When monoclinic Pd₂Sr₂TeSeO₁₂ (space group C2) is calculated with DFT-HSE06, the conventional cell volume (Z = 2) is 485.2 Å³.
When tetragonal CdGeN₂ (space group I4̄2d) is calculated with SCAN0, the conventional cell volume is 205.1 Å³, the number of atoms in the cell is 16 and the volume per atom is 12.82 Å³.